Calculated properties

Formula & Symmetry & Case & Theory & Remark & Result \\
\hline
YRuIr & Imma & -1.5% (001) biaxial strain & HSE06 & - & computed band gap 0.00 eV \\
NbMn$_{2}$ & Fd$\bar{3}$m & - & r2SCAN & With all its spins parallel, the crystal lies 61 meV per spin above this order in r2SCAN, which is far less than in the model. So its spins don't follow the model, and none of these values can be relied on & mean spins with what they induce (Mn) 2.45 μB \\
FeCo$_{2}$Si$_{3}$(1 0 0) surface & P2$_{1}$2$_{1}$2$_{1}$ & - & r2SCAN & - & work function 4.68 eV \\
CaPtBi & P6$_{3}$mc & - & r2SCAN & - & states at the Fermi level 0.71 per eV per atom \\
Rb3Ag2Cl5 & Immm & - & r2SCAN+rVV10 & - & electrons per atom (filled shells, Rb 4p) 6.0; band centre from the valence band top (filled shells, Rb 4p) -10.28 eV; electrons per atom (filled shells, Ag 4d) 9.9; band centre from the valence band top (filled shells, Ag 4d) -2.16 eV; electrons per atom (filled shells, Cl 3p) 5.7; band centre from the valence band top (filled shells, Cl 3p) -2.69 eV \\
V$_{2}$B & I4/mcm & - & LDA & - & density of states within about 0.2 eV of the Fermi level 0.625 states/eV per atom \\
BaAg2Te2 & Pnma & - & r2SCAN+rVV10 & - & energy above hull 0.0 meV/atom; cohesive energy 3.63 eV/atom; density 6.81 g/cm³; formation energy with spin-orbit coupling -0.910 eV/atom \\
Zn$_{2}$Cd$_{3}$S$_{3}$Te$_{2}$ & R3m & - & PET-OMat-S (machine-learned potential) & - & shear modulus (Hill average) 17.97 GPa; Young's modulus (Hill average) 47.76 GPa; elastic constant C11 72.64 GPa; elastic constant C12 32.84 GPa; elastic constant C13 29.89 GPa; elastic constant C33 88.74 GPa \\
K2La2O(BO3)2 & P21/c & - & r2SCAN & - & electron mass (at 15° from c) 1.1 m_e; electron mass (along b) 1.2 m_e; electron mass (at 15° from the normal to the bc plane) 1.5 m_e \\
YCr$_{3}$(BO$_{3}$)$_{4}$ & R32 & - & r2SCAN+U and HSE06 & - & highest polar longitudinal frequency 1449 cm-1 \\
SnSb4Te7 & P-3m1 & - & r2SCAN+rVV10 & - & field gradient's asymmetry (Sn) 0.00 \\
CaSnTeO$_{6}$ & P$\bar{3}$1c & conduction-band electrons & HSE06 + SOC & - & highest power factor over relaxation time (300 K) 2.7 ×10¹⁰ W/(m K² s); highest power factor over relaxation time (600 K) 7.5 ×10¹⁰ W/(m K² s); highest power factor over relaxation time (900 K) 14 ×10¹⁰ W/(m K² s) \\
keatite (SiO$_{2}$) & P4$_{3}$2$_{1}$2 & - & PBEsol & doubtful & hole mass (harmonic mean over directions) 3.188 m_e \\
CdIn$_{2}$PbAs$_{4}$ & I$\bar{4}$2m & - & PBEsol & without LO-TO splitting & highest zone-center phonon frequency 215 cm⁻¹ \\
TmAu(111) [Pm$\bar{3}$m] on a CoSi$_{2}$(111) [Fm$\bar{3}$m] substrate & - & - & r2SCAN+rVV10 & - & work of separation 2.62 J/m²; shortest distance across 2.68 Å; contact potential -2.51 eV \\
NaCaIrH6 & P42/mmc & - & HSE06+BSE & - & refractive index at 589 nm with excitons 2.150 \\
CsTiO$_{6}$Cl & P312 & +2.4% (0001) biaxial strain & r2SCAN & - & energy relative to the unstrained cell 13.32 meV/atom; mean in-plane stress, positive in tension 5.581 GPa \\
KBiMnCl$_{6}$ & P$\bar{3}$1c & - & r2SCAN+U+rVV10 & - & Curie Weiss temperature -1.2 K \\
diamond cubic Si & - & (Ge$_{\mathrm{Si}}$ + Na$_{\mathrm{i}}$) complex & HSE06 & - & net spin moment (charge +1) 0 μB \\
thiogallate-type CdAl$_{2}$Se$_{4}$ & - & - & PBEsol, with HSE06's band energies & - & weighted hole mobility, the mobility times the density-of-states mass to the power 3/2 26 cm²/(V s); hole mobility in the basal plane, where the crystal is tetragonal, trigonal or hexagonal 15 cm²/(V s) \\
NiF$_{2}$(101) [P4$_{2}$/mnm] on a PbSb$_{2}$O$_{6}$(11$\bar{2}$0) [P$\bar{3}$1m] substrate & - & - & r2SCAN+rVV10 & - & work of separation 1.01 J/m²; shortest distance across 2.00 Å; interface dipole 0.497 eV \\
EuAlH$_{5}$ & P2$_{1}$2$_{1}$2$_{1}$ & - & r2SCAN & - & electron density of states mass 0.75 m_e; effective density of conduction states at 300 K 1.6e+19 per cm³; distance to the next conduction band of its spin 0.12 eV; distance to the conduction bottom of the other spin 0.57 eV; hole mass 4.7 m_e; hole density of states mass 7.2 m_e \\
Ti$_{3}$Se$_{3}$S & P6$_{3}$/m & - & r2SCAN & - & field gradient Vzz (S) 2.70 ×10²¹ V/m²; field gradient's asymmetry (S) 0.00; quadrupole coupling size (S) 4.54 MHz; highest NQR line (S) 2.27 MHz \\
C12H10Br4Hg2N4 & P-1 & - & r2SCAN + SOC & The holes are so heavy that they may hop rather than move in bands, which the calculation assumes & undoped conductivity over relaxation time (900 K) 4.9e-05 ×10¹⁸ per Ω m s \\